Simulation summary

crystal & space group & system & method & remark & result \\
\hline
rhombohedral Tb2SnI2 & R-3m, no. 166 & Mössbauer signal from 119Sn nuclei & r2SCAN+rVV10 & - & Sn Mössbauer isomer shift with respect to CaSnO3 or SnO2 1.86 mm/s; quadrupole splitting (QS) at the Sn site 0.06 mm/s; principal EFG component Vzz at the Sn site -0.71 ×10²¹ V/m²; η of the EFG at Sn 0.00 \\
orthorhombic Sc2IrBiO8 & Cmmm, no. 65 & neutral iridium-on-scandium antisite, calculated in a cell of 24 atoms & PBEsol & not the ground state & DOS within ~0.4 eV of EF 0.415 states/eV per atom; total magnetization of the cell 0.000 μB; maximum local spin moment 0.000 μB \\
interface between PtCoO2 and 3C-SiC(110) & - & - & r²SCAN & - & interface energy per unit area -0.39 J/m^2 \\
monoclinic LaYO2(O2) & Cm, no. 8 & - & r²SCAN & - & second-order elastic constant C46 13.1 GPa \\
orthorhombic Sc2PoS2 & Immm, no. 71 & - & r2SCAN+rVV10 & - & mean Bader atomic volume of scandium 10.8 Å³; mean Bader atomic volume of polonium 47.9 Å³; mean Bader atomic volume of sulfur 29.3 Å³ \\
orthorhombic C4H11NO4 & Pca21, no. 29 & - & HSE06 & - & theoretical smallest direct band-gap energy Eg,dir 6.70 eV; theoretical SOC-corrected band gap 6.70 eV \\
orthorhombic SrPt5P2 & Immm, no. 71 & - & r²SCAN & - & bulk resistivity times mean free path along the axis where the product is largest 21.7 ×10⁻¹⁶ Ω m² \\
trigonal AlSiCN & P3m1, no. 156 & - & r²SCAN & - & Kurtz–Perry effective second-harmonic generation coefficient dKP 3.41 pm/V; largest nonlinear optical coefficient d with fundamental and second harmonic polarised in the same direction 4.97 pm/V; Miller's ratio 0.041 pm/V \\
a-Te50Ge37Se13 & - & - & r2SCAN+rVV10 & a learned potential made the glass & mass density ρm 5.25 g/cm³ \\
LiCa2IBr2ClF & P1 & - & r2SCAN+rVV10 & - & crystallographic density Dx 3.19 g/cm³; energy relative to competing phases 71 meV atom⁻¹; E_coh 4.07 eV/atom \\
tetragonal Pd5Au2Te & I4/mmm, no. 139 & - & r²SCAN & - & Pd 4d PDOS at EF (states/eV/Pd atom) 0.57; Au 5d PDOS at EF (states/eV/Au atom) 0.15; Te 5s PDOS at EF (states/eV/Te atom) 0.099; Te 5p PDOS at EF (states/eV/Te atom) 0.82 \\
monoclinic KPb2UBr8 & P2/m, no. 10 & - & r2SCAN+U & - & on-site magnetic moment m_U 2.78 μB \\
rhombohedral Sn4SSe3 & R-3m, no. 166 & uniaxial strain ε = -3.6% along [1-100] & r²SCAN & - & volume per atom 26.2 Å^3/atom \\
tetragonal SrCaHf2N4 & P4mm, no. 99 & - & r²SCAN & doubtful & CBM effective mass 0.35 m_e \\
cubic GdIn3 & Pm-3m, no. 221 & - & r²SCAN & - & shear modulus 30.6 GPa; E 78.4 GPa; Poisson's ratio ν 0.28; crystallographic density Dx 8.38 g/cm³; bulk modulus 59.6 GPa; universal anisotropy index A^U 0.02 \\
orthorhombic CeTiF6 & Immm, no. 71 & - & r2SCAN+U & - & ΔEf -4.00 eV/atom \\